Calculated properties

Ga2AsTe in P-3m1 by r2SCAN+rVV10 -> volume of the unit cell (8 atoms) 211.9 Å³, volume per atom 26.49 Å³
Hf2Rh2In in P4/mbm, No. 127 by r²SCAN -> volume of the unit cell (10 atoms) 183.4 Å³
In4TeSeS2 in Cm, No. 8 by PBE+D3(BJ) -> conventional cell volume (16 atoms) 472.1 Å³, volume per atom 29.51 Å³
Ni24Pt5 in I-43m, No. 217 by r²SCAN -> volume of the conventional unit cell (Z = 2) 665.8 Å³
InGa3P3Sb in P3m1, No. 156 by r²SCAN -> unit-cell volume 189.5 Å³, number of formula units Z 1
Ca2YGaTe5 in Cmc21, No. 36 by r2SCAN+rVV10 -> cell volume V 1115 Å³, number of atoms in the cell 36
HfZr2Zn3 in P4/mmm, No. 123 by r²SCAN -> unit cell volume 108.6 Å³, number of atoms in the cell 6
Mg2AsP3 in C2 by PET-OMat-S (machine-learned potential) -> unit cell volume 271.9 Å³, number of formula units Z 2
NbW2V3C3 in R3, No. 146 by TPSS -> cell volume V (hexagonal axes, Z = 3) 321.3 Å³
RhPt5 in C2/m, No. 12 by SevenNet-0 (machine-learned potential) -> conventional cell volume (Z = 2) 185.5 Å³
SrCdSi in I-4m2, No. 119 by PBEsol -> unit cell volume 309.2 Å³, number of atoms in the cell 12, volume per atom 25.77 Å³
ScIn3N4 in Pm-3m by PET-OMAD-S (machine-learned potential) -> unit cell volume 98.15 Å³, number of formula units Z 1
HfZrMoN3 in P63mc, No. 186 by OFR2 -> volume of the unit cell 132.5 Å³, number of atoms in the cell 12, volume per atom 11.05 Å³
ZnW2S7 in C2, No. 5 by r2SCAN+D4 -> unit-cell volume (20 atoms) 502.2 Å³
PaPdP2 in I4/mmm, No. 139 by r²SCAN -> unit cell volume (16 atoms) 280.8 Å³
Mg2VO3 in P-3m1, No. 164 by r²SCAN -> cell volume 114.0 Å³, number of atoms in the cell 12, volume per atom 9.500 Å³